orthorhombic C12H12NaO12Yb (C2221, #20)
functional: r²SCAN+rVV10
Yb spin moment magnitude (with SOC): 0.87 Bohr magnetons
total spin magnetic moment with spin-orbit coupling: 0.92 μB per formula unit

Zr2TiBi (P4/mmm)
functional: r²SCAN
Ti spin moment magnitude (with SOC): 1.56 Bohr magnetons

triclinic Fe2Ti3P6O24Te (P1, #1)
functional: r²SCAN+U
Fe spin moment magnitude (with SOC): 3.51 Bohr magnetons
total spin magnetic moment with spin-orbit coupling: 6.00 μB per formula unit

tetragonal BiMnRuO6 (P42nm, #102)
functional: r²SCAN+U
Mn spin moment magnitude (with SOC): 3.36 Bohr magnetons
Ru spin moment magnitude (with SOC): 1.09 Bohr magnetons
total spin magnetic moment with spin-orbit coupling: 1.97 μB per formula unit